{"compound": "Ba4 O6 Pt1", "space_group": "R-3c", "system": "CB electrons", "method": "r²SCAN+SOC", "Seebeck coefficient (1e+18 cm⁻³ doping, 600 K) [μV K⁻¹]": -767, "Seebeck coefficient (1e+19 cm⁻³ doping, 600 K) [μV K⁻¹]": -568, "Seebeck coefficient (1e+20 cm⁻³ doping, 600 K) [μV K⁻¹]": -369, "Seebeck coefficient (1e+21 cm⁻³ doping, 600 K) [μV K⁻¹]": -167}
{"compound": "SbI5Cl6", "space_group": "P-1", "method": "r²SCAN+rVV10", "E_form [eV per atom]": -0.5}
{"compound": "Br1 I5 Rb2 V1", "space_group": "I4mm", "method": "SevenNet-0 (machine-learned potential)", "remark": "doubtful: it relaxed to a cell whose proportions differ from the given one's by over 8%", "V/N [A^3/atom]": 43}
{"compound": "C1 Li2 Mn1 O7 P1", "space_group": "P2_1/m", "method": "r²SCAN+U", "valence band edge splitting ΔEv between spin channels [eV]": 0.87, "energy separation between the spin-up and spin-down conduction band minima [eV]": 2.22}